Mn2PdNi in P4/mmm | vdW-DF-C09 (remark: other calculations of this phase find no net moment) | total magnetic moment 8.62 μB per formula unit
Er2CF2 in P-3m1 | PBEsol+SOC (remark: another spin order may be lower) | total spin moment 5.63 μB/formula unit